ScMn4P2 (space group P42/mnm) by r²SCAN → L* 77, CIE a* 0.00, CIELAB b* 3, metric chroma C*_ab 3
orthorhombic Ga4Al3N4As3 (space group Imm2) by HSE → enthalpy of formation -0.52 eV atom⁻¹
CsAg2VSeS3 (space group Pna21) by r²SCAN+rVV10 → bulk modulus 19 GPa
La2MgZrO6 (space group P21/c), at 300 K by r²SCAN → a-axis lattice thermal conductivity of a single 100 nm grain 2.6 W/m·K, intragranular κ_lat along the b axis (grain size 100 nm) 2.2 W/m·K, lattice thermal conductivity along the c axis within a single 100 nm grain 2.6 W/m·K